Q: What does spin-polarised G₀W₀@r²SCAN (with PBEsol+U's spin-orbit coupling added) give for NiFeCrO$_{4}$ (Imma) (start: r²SCAN)?
A: The r2SCAN+G0W0 band gap with SOC is 2.23 eV, the CBM exchange splitting Δ$_{ex}$ (G₀W₀/r²SCAN + SOC) is 1.16 eV and the r2SCAN+G0W0+SOC separation between the conduction band edge and the lowest unoccupied d state is 0.00 eV.